Q: What does r2SCAN+rVV10 give for SrAc2Bi9 [P4/mmm]?
A: The net magnetization is 0.00 μ_B/atom.

Task: estimate the DFT-r2SCAN result for ThCr2Si2-type SrCo2P2.
Answer: free-carrier plasma energy without interband screening 4.40 eV, minimum unscreened plasma energy over polarizations 2.90 eV, lowest bulk plasmon energy 16.56 eV, solar energy absorption of an opaque layer 49 %, fraction of daylight transmitted by a 10-nm-thick film 40 % and spectral width of the hyperbolic regime 0.00 eV

Q: What does DFT-r2SCAN give for Sr2EuTl3 [P4/mmm]?
A: The cell volume per atom is 32.7 Å³ per atom.

Q: What does DFT-r2SCAN give for Y4As3P [Cmmm]?
A: The single-crystal elastic constant C44 is 46.9 GPa, the single-crystal elastic constant C55 is 82.7 GPa and the single-crystal elastic constant C66 is 46.8 GPa.